{"compound": "U3Ni4Si4", "space_group": "Immm, orthorhombic", "system": "(011) surface plane, terminated by Ni over Si", "method": "DFT (r2SCAN)", "work function Φ [eV]": 4.16}
{"compound": "Ca3Ag4Bi4", "space_group": "Immm", "method": "r2SCAN+rVV10", "real part ε_1 of the complex permittivity for 633 nm light": 12, "Im(ε) at 633 nm": 18}
{"compound": "Sr3Co(CN)3", "space_group": "P6_3/m, hexagonal", "system": "nitrogen monovacancy, at the defect's most favorable μ limit", "method": "r2SCAN with HSE06 band edges", "defect formation energy with E_F halfway between the VBM and CBM [eV]": 1.50}
{"compound": "C4HClN2S2", "space_group": "P21/c", "method": "r2SCAN+rVV10", "per-atom electron population of the occupied C(2p) states": 2.5, "occupied C 2p band center relative to the valence band maximum [eV]": -5.86, "per-atom electron population of the occupied H(1s) states": 0.6, "occupied H 1s band center relative to the valence band maximum [eV]": -6.81, "per-atom electron population of the occupied N(2p) states": 3.5, "occupied N 2p band center relative to the valence band maximum [eV]": -4.19}
{"compound": "a-Zr0.1667Si0.1667O0.6667", "system": "electrons trapped by the film itself", "method": "hybrid DFT (HSE06)", "remark": "this method missed its lab check; a learned potential made the glass", "σ of the vertical level E − E_V over sites, q = -1 → 0 [eV]": 0.25, "σ of the vertical level E − E_V over sites, q = -2 → -1 [eV]": 0.82}
{"compound": "Ca2Bi2Se5", "space_group": "P-3m1, trigonal", "system": "selenium-on-bismuth antisite", "method": "r2SCAN+rVV10 with HSE06 band edges", "remark": "further charges may be stable", "zero-phonon line for electron capture in charge state +1 [eV]": 0.85, "relaxation energy for electron capture in charge state +1 [eV]": 0.74, "average phonon energy for electron capture in charge state +1 [meV]": 12, "HR factor S, lower limit (e⁻ capture, charge state +1)": 64.6, "classical barrier height E_b for radiationless electron capture at defect charge +1 [eV]": 0.00}
{"compound": "YMgZn", "space_group": "P6_3/mmc, hexagonal", "method": "DFT (r2SCAN)", "E_f [eV atom⁻¹]": -0.30}
{"compound": "CoB", "space_group": "P6_3/mmc, hexagonal", "method": "DFT (LDA)", "minimum optical phonon frequency ω_min at the Γ point (imaginary modes negative) [1/cm]": 290.6}
{"compound": "Cr2Hg2C", "space_group": "P-3m1, trigonal", "method": "DFT (r2SCAN)", "volume per atom [Å³ per atom]": 15.1}
{"compound": "Tm15S22", "space_group": "C2/m, monoclinic", "method": "DFT (r2SCAN)", "avg. Bader vol. (Tm) [Å³]": 14.4, "avg. Bader vol. (S) [Å³]": 27.5}
{"compound": "BaCePt2As2", "space_group": "P-3m1, trigonal", "method": "DFT (r2SCAN)", "average interband dielectric loss factor ε″ over the 800–2500 nm band": 19}
{"compound": "Mg2TiO4", "space_group": "Imma, orthorhombic", "system": "ε_biax = -2.4% in the (010) plane", "method": "DFT (r2SCAN)", "strain energy E_s [meV atom⁻¹]": 12.18, "direction-averaged in-plane stress σ_ip (positive for tension) [GPa]": -7.387}
{"compound": "Na3FeO3", "space_group": "P2_1/c, monoclinic", "method": "r2SCAN+U", "first-order pressure coefficient of the electronic gap [meV/GPa]": 35.8, "calculated volumetric deformation potential of the energy gap [eV]": -2.38, "calculated change in the smallest direct energy gap per unit volumetric strain [eV]": -2.44, "relative change in magnetic moment per unit volumetric strain, (dM/M)/(dV/V)": 0.06, "inverse volume compressibility [GPa]": 66.6}
{"compound": "SrSiF6", "space_group": "R-3, rhombohedral", "method": "DFT (r2SCAN)", "m_n* parallel to the (001) plane [m0]": 0.56, "effective electron mass in the c direction [m0]": 0.55}
{"compound": "Rb3NaCd2F9", "space_group": "P-3m1, trigonal", "method": "DFT (r2SCAN)", "ρ × λ (worst axis) [×10⁻¹⁶ Ω m²]": 294, "spin polarisation of the current [%]": -100}
{"compound": "Na3SbS3", "space_group": "P2_13, cubic", "method": "DFT (r2SCAN)", "B/G ratio": 1.93, "longitudinal sound velocity [km/s]": 3.81, "transverse acoustic velocity [km/s]": 2.11, "Debye sound velocity v_D [km/s]": 2.35, "θ_D [K]": 245, "minimum lattice contribution to the thermal conductivity [W/mK]": 0.55}
{"compound": "ZnGaAsS", "space_group": "R3m, rhombohedral", "method": "hybrid DFT (HSE06)", "calculated E_g [eV]": 1.92}
{"compound": "wolframite-type MgMoO4", "space_group": "P2/c, monoclinic", "system": "zirconium replacing molybdenum, x_Zr = 12.5%", "method": "r2SCAN+D3(BJ)-ATM", "net spin magnetic moment per cell [μ_B]": 2, "maximum atom-resolved spin moment [μ_B]": 0.437}
{"compound": "hexagonal diamond Si", "space_group": "P6_3/mmc, hexagonal", "method": "DFT (r2SCAN)", "Si c-axis RMS displacement at 298 K [Å]": 0.075, "Si RMS displacement ⊥ c at 298 K [Å]": 0.078}
{"compound": "4H-SiC/amorphous La0.6Tm0.4O1.5 interface", "method": "DFT (r2SCAN)", "remark": "a learned potential made the glass", "gate insulator density ρ_ins [g cm⁻³]": 7.094, "ε_inf (insulator)": 4.054}
{"compound": "hexagonal GaN", "system": "vacancy–beryllium defect pair (V_{Ga}–Be_{Ga})", "method": "DFT (r2SCAN)", "remark": "Be_Ga–v_Ga(0) can rearrange into a lower defect; Be_Ga–v_Ga can rearrange into a lower defect", "(0/1-) charge transition level above the VBM [eV]": 0.43}
{"compound": "Y2AlSe", "space_group": "Cmcm, orthorhombic", "method": "DFT (r2SCAN)", "ω_p [eV]": 2.97, "root mean square (RMS) electron velocity on the Fermi surface [×10⁵ m/s]": 4.43, "interconnect figure of merit ρλ [×10⁻¹⁶ Ω m²]": 25.8, "smallest principal plasma frequency [eV]": 2.30, "plasma frequency along the direction where it is highest [eV]": 3.75, "ρ × λ (best axis) [×10⁻¹⁶ Ω m²]": 16.5}
{"compound": "Cd2Sb2O7", "space_group": "C2/m", "method": "DFT-PBEsol", "direction-averaged hole mass m_h (harmonic mean) [m0]": 2.027, "Hill shear modulus [GPa]": 23.31, "E_VRH [GPa]": 63.88, "Voigt-Reuss-Hill Poisson ratio ν_VRH": 0.370, "longitudinal wave velocity of the polycrystalline aggregate [km/s]": 4.494}
{"compound": "X1-Gd2SiO5", "method": "DFT (r2SCAN)", "mean linear CTE at room temperature [ppm/K]": 8.5, "mean α_L (300–1000 K) [ppm/K]": 9.5, "coefficient of thermal expansion at room temperature in the full quasiharmonic approximation [ppm/K]": 9.1, "thermodynamic Gruneisen parameter (300 K)": 1.40, "thermal pressure coefficient at room temperature [MPa/K]": 3.3, "ZPE-induced relative change in equilibrium volume [% of volume]": 0.62}